Calculated properties

formula, symmetry, method, R at λ = 450 nm [%], R at λ = 550 nm [%], R at λ = 633 nm [%], R at λ = 650 nm [%]
MoScC2, #166, r2SCAN, 42, 48, 48, 47
CuPtSc, #63, r2SCAN, 43, 45, 44, 44
DyH3, #165, r2SCAN, 29, 26, 25, 24
h-RuZrAs, -, r2SCAN, 51, 51, 53, 53
Ga3PdRhSc3Ge, #174, r2SCAN, 49, 49, 54, 54
LaIr, Cmcm, r2SCAN, 60, 62, 61, 61
Sc2AsTe, #194, r2SCAN, 35, 34, 36, 37
ScPt2Sn, Pmmn, r2SCAN, 45, 50, 53, 54